{"compound": "Al2Li2NiY", "space_group": "Cmcm, orthorhombic", "method": "GGA-PBE", "volume per atom [Å^3/atom]": 19.0}
{"compound": "CdCN2", "space_group": "R-3m", "method": "rev-vdW-DF2", "calculated minimum vertical band gap [eV]": 2.299}
{"compound": "SrIrN", "space_group": "P4/mmm", "method": "r2SCAN+rVV10", "volume per atom [Å^3/atom]": 18.7}
{"compound": "zinc-blende beryllium oxide", "method": "PBEsol, Reuss's bound at 300 K", "Reuss lower bound on the bulk modulus at room temperature from GGA-PBEsol [GPa]": 207, "experiment": "BeO (P63mc): bulk modulus 228 GPa"}
{"compound": "Al4Li9Sn5", "space_group": "P-3m1, trigonal", "method": "r2SCAN, from the optical spectrum", "free-carrier plasma energy [eV]": 3.49}
{"compound": "InLaPd", "space_group": "P-62m, hexagonal", "method": "r2SCAN meta-GGA", "net spin moment [μ_B/atom]": 0.00}
{"compound": "ScInYN3", "space_group": "P3m1", "method": "SevenNet-0 (machine-learned potential)", "ΔHf [eV/atom]": -1.12}
{"compound": "CrB-type CoY", "method": "PBEsol+DMFT at 600 K with a fixed double counting", "proportion of states on the magnetic ions at the poorer edge of the DMFT band gap, defined as 0 if the gap is absent or set by a broad band [%]": 0.0}
{"compound": "AlN", "space_group": "Fm-3m", "method": "mBJ", "calculated band gap [eV]": 5.55, "experiment": "AlN (2H, P63mc): band gap 6.2 eV (direct)"}
{"compound": "Ca3F12Na2V2", "space_group": "C2/m, monoclinic", "method": "r2SCAN+U", "ΔHf [eV/atom]": -3.56}
{"compound": "indium monosulfide", "space_group": "P63/mmc, hexagonal", "system": "2D slab, 4 layers", "method": "vdW-DF-C09", "cleaving energy [J/m^2]": 0.39}
{"compound": "Ti2RuAl", "space_group": "P3m1", "method": "GGA-PBEsol", "lowest q = 0 optical phonon frequency ν_opt (minus sign if imaginary) [1/cm]": 97.53}